Ba4Zn2PNAs2 (No. 6), -1.5% biaxial strain in the (001) plane by DFT (r2SCAN) (remark: doubtful) → electron band mass 0.76 m_e